Task: estimate the r2SCAN result for LaPd₄Au (Cmmm) (remark: metallic, and in good metals electrons carry most of the heat).
Answer: bulk-to-shear modulus ratio 2.90, v_l 4.23 km s⁻¹, shear wave velocity 2.06 km s⁻¹, average elastic wave velocity v_m 2.31 km s⁻¹, Debye temperature 258 K and glass limit of κ_lat 0.65 W m-1 K-1

Task: estimate the r2SCAN result for Y2(CO3)3 (I213).
Answer: bulk-to-shear modulus ratio 2.22, v_l 5.93 km s⁻¹, shear wave velocity 3.15 km s⁻¹, average elastic wave velocity v_m 3.52 km s⁻¹, Debye temperature 439 K and glass limit of κ_lat 1.2 W m-1 K-1